DFT results

AuPbSeF in No. 129 was studied in r2SCAN meta-GGA, where its unit-cell volume (Z = 2) equals 160.5 Å³ and its volume per atom equals 20.06 Å³.

Within r2SCAN meta-GGA, Ag2SiF6 in No. 164 is found to have a unit cell volume (9 atoms) of 106.6 Å³.

Ca3Ti5O12 in No. 167 was studied in r2SCAN+U, where its volume of the conventional unit cell (hexagonal axes) equals 2990 Å³ and its number of formula units Z equals 12.

Within PET-MAD-S 1.6+D3(BJ) (machine-learned potential), ordered Sn0.75Ge0.25Se2 in No. 12 is found to have a unit cell volume of 606.6 Å³, a number of atoms in the cell of 24 and a volume per atom of 25.27 Å³.